First-principles data

ReGe2 (C2/m, No. 12); DFT-r2SCAN; electronic density of states at the Fermi level N(EF): 0.38 per eV per atom